## silver(I) tungstate (Pnn2)
MS2 results
formation energy: -1.20 eV per atom
experimental value: Ag2WO4 (phase not stated): formation enthalpy = -221.2 kcal/mol (298 K)

## Cs4IrO5 (I4)
r2SCAN shifted to the HSE06 gap results
n∞: 1.97
optical dielectric constant: 3.87
refractive index at a wavelength of 589 nm: 2.09
Δn(λ → ∞): 0.188
birefringence value (Δn) at λ = 589 nm: 0.274
direct absorption edge (α = 1 μm⁻¹): 2.48 eV

## C12H32Br2NiO4S6 (P-1)
r2SCAN+rVV10 results
calculated smallest valence-to-conduction band separation at the same k-point: 1.95 eV

## Y6CuZn5 (Immm)
DFT (r2SCAN) results
ε″ (interband, 3 eV): 12
ε″ (interband, 5 eV): 4.8

## Na2HgSe2 (I4/mmm), (100) surface, 10.6 Å film
DFT-PBEsol results
surface IP: 3.93 eV

## Ag2MgSnSe4 (I-4)
r2SCAN+rVV10 and r2SCAN results
frequency of the strongest IR mode: 284 1/cm
maximum IR mode intensity: 409 km/mol
summed IR intensity ΣI_IR: 1313 km/mol
highest polar LO phonon frequency: 298 1/cm

## GaAlN2 (Pmc21), (100) surface, ending in GaN over AlN, from the bulk band edges
DFT (r2SCAN) results
surface IP: 6.34 eV

## NbCuSi2 (P4/nmm)
DFT (r2SCAN) results
volume: 14.0 A^3/atom